According to r2SCAN, MnNi8 intermetallic [I4/mmm, tetragonal] has an interband contribution to ε_2 at 3 eV of 14 and an interband contribution to ε_2 at 5 eV of 4.7.
At the r2SCAN level, SrPdSi3 [I4mm] shows an interband contribution to ε_2 at 0.5 eV of 58, an interband contribution to ε_2 at 0.75 eV of 47, an interband contribution to ε_2 at 1 eV of 38, an interband contribution to ε_2 at 1.25 eV of 25, an interband contribution to ε_2 at 1.5 eV of 14 and an interband contribution to ε_2 at 2 eV of 11.
According to r2SCAN, CrAg7 intermetallic [Fm-3m, cubic] has an interband contribution to ε_2 at 0.5 eV of 91, an interband contribution to ε_2 at 0.75 eV of 70, an interband contribution to ε_2 at 1 eV of 27, an interband contribution to ε_2 at 1.25 eV of 15, an interband contribution to ε_2 at 1.5 eV of 12 and an interband contribution to ε_2 at 2 eV of 8.0.
At the r2SCAN level, CaCuGa6 intermetallic [P4/mmm, tetragonal] shows an interband contribution to ε_2 at 0.5 eV of 79, an interband contribution to ε_2 at 0.75 eV of 37, an interband contribution to ε_2 at 1 eV of 28, an interband contribution to ε_2 at 1.25 eV of 26, an interband contribution to ε_2 at 1.5 eV of 24 and an interband contribution to ε_2 at 2 eV of 28.
At the r2SCAN level, B2 TcTi shows an interband contribution to ε_2 at 0.5 eV of 28, an interband contribution to ε_2 at 0.75 eV of 35, an interband contribution to ε_2 at 1 eV of 42, an interband contribution to ε_2 at 1.25 eV of 14, an interband contribution to ε_2 at 1.5 eV of 8.0 and an interband contribution to ε_2 at 2 eV of 17.
At the r2SCAN level, BaIrPdIn2 intermetallic [P4/nmm, tetragonal] shows an interband contribution to ε_2 at 0.5 eV of 49, an interband contribution to ε_2 at 0.75 eV of 34, an interband contribution to ε_2 at 1 eV of 31, an interband contribution to ε_2 at 1.25 eV of 29, an interband contribution to ε_2 at 1.5 eV of 20 and an interband contribution to ε_2 at 2 eV of 16.
At the r2SCAN level, Zn4Ga4Al intermetallic [I4/mmm, tetragonal] shows an interband contribution to ε_2 at 0.5 eV of 215, an interband contribution to ε_2 at 0.75 eV of 89, an interband contribution to ε_2 at 1 eV of 46, an interband contribution to ε_2 at 1.25 eV of 33, an interband contribution to ε_2 at 1.5 eV of 31 and an interband contribution to ε_2 at 2 eV of 28.
At the r2SCAN level, Mg5GaAl2 intermetallic [Cmcm, orthorhombic] shows an interband contribution to ε_2 at 0.5 eV of 218, an interband contribution to ε_2 at 0.75 eV of 134, an interband contribution to ε_2 at 1 eV of 78, an interband contribution to ε_2 at 1.25 eV of 43, an interband contribution to ε_2 at 1.5 eV of 28 and an interband contribution to ε_2 at 2 eV of 16.
At the r2SCAN level, MgAu2Al [P4/mmm] shows an interband contribution to ε_2 at 0.5 eV of 38, an interband contribution to ε_2 at 0.75 eV of 21, an interband contribution to ε_2 at 1 eV of 39, an interband contribution to ε_2 at 1.25 eV of 48, an interband contribution to ε_2 at 1.5 eV of 43 and an interband contribution to ε_2 at 2 eV of 19.
At the r2SCAN level, Ta4NbW4 intermetallic [I4/mmm, tetragonal] shows an interband contribution to ε_2 at 0.5 eV of 83, an interband contribution to ε_2 at 0.75 eV of 30, an interband contribution to ε_2 at 1 eV of 23, an interband contribution to ε_2 at 1.25 eV of 21, an interband contribution to ε_2 at 1.5 eV of 19 and an interband contribution to ε_2 at 2 eV of 19.
At the r2SCAN level, V4Mo3Ru [P4/mmm] shows an interband contribution to ε_2 at 3 eV of 27 and an interband contribution to ε_2 at 5 eV of 13.
At the r2SCAN level, CoPd2Pt intermetallic [P4mm, tetragonal] shows an interband contribution to ε_2 at 3 eV of 11 and an interband contribution to ε_2 at 5 eV of 5.1.
According to r2SCAN, ZrNbFe4 intermetallic [F-43m, cubic] has an interband contribution to ε_2 at 3 eV of 18 and an interband contribution to ε_2 at 5 eV of 9.7.
According to r2SCAN, Ce2PbH2 [I4/mmm] has an interband contribution to ε_2 at 0.5 eV of 24, an interband contribution to ε_2 at 0.75 eV of 24, an interband contribution to ε_2 at 1 eV of 27, an interband contribution to ε_2 at 1.25 eV of 24, an interband contribution to ε_2 at 1.5 eV of 22 and an interband contribution to ε_2 at 2 eV of 18.
At the r2SCAN level, YPt9Al2 intermetallic [P4/mmm, tetragonal] shows an interband contribution to ε_2 at 0.5 eV of 35, an interband contribution to ε_2 at 0.75 eV of 46, an interband contribution to ε_2 at 1 eV of 47, an interband contribution to ε_2 at 1.25 eV of 28, an interband contribution to ε_2 at 1.5 eV of 22 and an interband contribution to ε_2 at 2 eV of 32.
According to r2SCAN, Ru3Rh3Pt intermetallic [P6_3/m, hexagonal] has an interband contribution to ε_2 at 0.5 eV of 237, an interband contribution to ε_2 at 0.75 eV of 136, an interband contribution to ε_2 at 1 eV of 79, an interband contribution to ε_2 at 1.25 eV of 62, an interband contribution to ε_2 at 1.5 eV of 53 and an interband contribution to ε_2 at 2 eV of 46.
According to r2SCAN, La2PdPt3Ga2 intermetallic [P3m1, trigonal] has an interband contribution to ε_2 at 3 eV of 11 and an interband contribution to ε_2 at 5 eV of 7.6.
At the r2SCAN level, Ca2AuSi3 [Fmmm] shows an interband contribution to ε_2 at 3 eV of 14 and an interband contribution to ε_2 at 5 eV of 6.5.
According to r²SCAN+rVV10, La4SiAsS2 [P2/m, monoclinic] has an interband contribution to ε_2 at 3 eV of 7.7 and an interband contribution to ε_2 at 5 eV of 6.7.
According to r2SCAN, TbAsSe [Pnma, orthorhombic] has an interband contribution to ε_2 at 0.5 eV of 16, an interband contribution to ε_2 at 0.75 eV of 19, an interband contribution to ε_2 at 1 eV of 14, an interband contribution to ε_2 at 1.25 eV of 15, an interband contribution to ε_2 at 1.5 eV of 16 and an interband contribution to ε_2 at 2 eV of 16.
At the r2SCAN level, UFe2Ge2 (uranium iron germanide) [I4/mmm, tetragonal] shows an interband contribution to ε_2 at 0.5 eV of 33, an interband contribution to ε_2 at 0.75 eV of 38, an interband contribution to ε_2 at 1 eV of 33, an interband contribution to ε_2 at 1.25 eV of 25, an interband contribution to ε_2 at 1.5 eV of 21 and an interband contribution to ε_2 at 2 eV of 16.
According to r2SCAN, MnCoSi2 (manganese cobalt silicide) [P4/mmm, tetragonal] has an interband contribution to ε_2 at 3 eV of 12 and an interband contribution to ε_2 at 5 eV of 8.0.
According to r2SCAN, Sr3W2N6 (strontium tungsten nitride) [I4/mmm, tetragonal] has an interband contribution to ε_2 at 3 eV of 7.0 and an interband contribution to ε_2 at 5 eV of 5.4.
According to r2SCAN, PtZn4 intermetallic [Im-3m, cubic] has an interband contribution to ε_2 at 0.5 eV of 0.82, an interband contribution to ε_2 at 0.75 eV of 0.28, an interband contribution to ε_2 at 1 eV of 0.11, an interband contribution to ε_2 at 1.25 eV of 3.6, an interband contribution to ε_2 at 1.5 eV of 22 and an interband contribution to ε_2 at 2 eV of 51.